Computed values

r2SCAN+rVV10 predicts that rhombohedral Rb4CeTb3S8 (rubidium cerium terbium sulfide) (R-3m) has an average volume per atom of 27.8 Å^3/atom.
r2SCAN+rVV10 predicts that β-NaBH4 (P42/nmc) has an average volume per atom of 8.7 Å^3/atom.